We ran r²SCAN on La3Ni7Ag2 (R-3m) and found that its interband contribution to ε_2 at 3 eV is 16 and its interband contribution to ε_2 at 5 eV is 5.8.